First-principles data

Crystal; Space group; Case; Functional; Result
Mg2Tl; P-62m; -; r²SCAN; volume 23 Å³ per atom
In6P4SbAs; Cm; ε_biax = +1.5% in the (010) plane; SevenNet-0 (machine-learned potential); lowest optical phonon at the zone centre (negative if imaginary) 41.37 cm⁻¹